DFT results

According to SevenNet-0 (machine-learned potential), ZrAgGa [C2/m] has a lowest zone-centre optic mode frequency (negative when imaginary) of 77.25 1/cm. According to GGA-PBEsol, ScTaP [P4/nmm] has a lowest zone-centre optic mode frequency (negative when imaginary) of 141.1 1/cm. According to HISS, Y3GaO [Pm-3m] has a lowest zone-centre optic mode frequency (negative when imaginary) of 106.6 1/cm. At the GGA-PBEsol level, SmBi2O4Cl [P4/mmm] shows a lowest zone-centre optic mode frequency (negative when imaginary) of 53.98 1/cm.